compound, symmetry, functional, result
Co4FeMn3, P4/mmm, r²SCAN, shear modulus 117 GPa; Young's modulus 296 GPa; Poisson ratio 0.26; density 8.25 g/cm³; hydrostatic bulk modulus 205 GPa; universal anisotropy index 0.22
Al3LiCs2F12, R-3m, r²SCAN, shear modulus 34.1 GPa; Young's modulus 85.6 GPa; Poisson ratio 0.26; density 3.93 g/cm³; hydrostatic bulk modulus 56.2 GPa; universal anisotropy index 0.85
Ba8Mn3Os4WO24, R-3m, r2SCAN+U, shear modulus 74 GPa; Young's modulus 190 GPa
magnesium carbodiimide, I-42d, r²SCAN, shear modulus 138 GPa; Young's modulus 351 GPa
IrRuZr6, I4/mmm, r²SCAN, shear modulus 52.5 GPa; Young's modulus 138 GPa; Poisson ratio 0.32; density 8.64 g/cm³; hydrostatic bulk modulus 124 GPa; universal anisotropy index 0.28
Fe4Pt5Zn, P4/mmm, r²SCAN, shear modulus 85.7 GPa; Young's modulus 227 GPa; Poisson ratio 0.32; density 15 g/cm³; hydrostatic bulk modulus 214 GPa; universal anisotropy index 0.62
Ba3SrMg2Si4O14, Cm, r²SCAN, shear modulus 44.6 GPa; Young's modulus 115 GPa; Poisson ratio 0.29; density 4.12 g/cm³; hydrostatic bulk modulus 90.9 GPa; universal anisotropy index 0.05
SnSbSe3, P2_1/m, r2SCAN+rVV10, shear modulus 11.8 GPa; Young's modulus 32.1 GPa; Poisson ratio 0.36; density 5.93 g/cm³; hydrostatic bulk modulus 36.1 GPa; universal anisotropy index 0.52